Q: What does r2SCAN meta-GGA give for Zn₂TiMoN₄ in P3m1?
A: The total spin moment is 0.00 μB/formula unit.

Task: estimate the r2SCAN meta-GGA result for Na₃Ga₃SiSe₈ in P4/nbm.
Answer: total magnetization per formula unit 0.00 μ_B